DFT results

AlZn2V [C2/m]
functional: PBEsol+DMFT
Sommerfeld coefficient: 4.464 mJ/(mol K²)

V3Hf3C5N [P4/mmm]
functional: PBEsol+DMFT
Sommerfeld coefficient: 32.30 mJ/(mol K²)